With DFT (PBEsol), we obtain for CdAlSbSe (space group R3m) a unit cell volume (hexagonal axes, Z = 3) of 342.0 Å³ and a volume per atom of 28.50 Å³.
Calculations on cubic LiVIrAl (space group F-43m) with HISS yield a unit cell volume of 206.1 Å³ and a number of formula units Z of 4.
With HSE06 hybrid DFT, we obtain for Ti2Pt3 (space group C2/m) a unit cell volume of 152.5 Å³, a number of atoms in the cell of 10 and a volume per atom of 15.25 Å³.
Calculations on BaCaPt (space group F-43m) with DFT (PBE) yield a unit cell volume (12 atoms) of 407.2 Å³.
With DFT-LDA, we obtain for tetragonal KLi2SeCl (space group I4mm) a unit cell volume (10 atoms) of 210.5 Å³ and a volume per atom of 21.05 Å³.
With r2SCAN meta-GGA, we obtain for Hf2O(PO4)2 (space group Cmce) a unit cell volume (52 atoms) of 679.1 Å³.
Calculations on MgTi4Co5 (space group P4/mmm) with r2SCAN meta-GGA yield a unit cell volume (Z = 1) of 134.5 Å³.
Calculations on cinnabar (HgS) (space group P3_221) with DFT-LDA yield a unit cell volume of 131.6 Å³, a number of atoms in the cell of 6 and a volume per atom of 21.94 Å³.
Calculations on Sr2SnSe5 (space group P21212) with r2SCAN+D4 yield a unit cell volume of 1755 Å³ and a number of atoms in the cell of 64.
Calculations on ScIrMo2O8 (space group Immm) with r2SCAN+U yield a unit cell volume (24 atoms) of 271.2 Å³.
Calculations on orthorhombic TlHBr (space group Immm) with r2SCAN+rVV10 yield a unit cell volume (12 atoms) of 325.9 Å³.
Calculations on A15 Nb3Ge with r2SCAN meta-GGA yield a unit cell volume of 136.3 Å³ and a number of formula units Z of 2.
With r2SCAN+rVV10, we obtain for rhombohedral ordered MnSe0.8S0.2 (space group R-3m) a unit cell volume (hexagonal axes, 30 atoms) of 572.7 Å³.
With SOGGA, we obtain for orthorhombic NaLiCuAs (space group Ama2) a unit cell volume of 288.3 Å³ and a number of formula units Z of 4.
Calculations on rhombohedral Li8ZrO6 (space group R-3) with rigid-ion Morse (force field) yield a unit cell volume (hexagonal axes) of 411.5 Å³, a number of formula units Z of 3 and a volume per atom of 9.144 Å³.
With r2SCAN meta-GGA, we obtain for AuBO2 (space group P21) a unit cell volume of 852.8 Å³ and a number of atoms in the cell of 80.